When ZrAl₂Si (I4̄m2, tetragonal) is calculated with r2SCAN with the RPA's correction, the mean energy of a set of vacancies with the RPA's correction is 0.72 eV.